Task: estimate the DFT-r2SCAN result for Fe20Zr3B6 in #225.
Answer: principal component of the electric field gradient at the boron site 0.28 ×10²¹ V/m², ηQ(B) 0.00, B NQCC (absolute value) 0.272 MHz and highest nuclear quadrupole resonance frequency of boron 0.136 MHz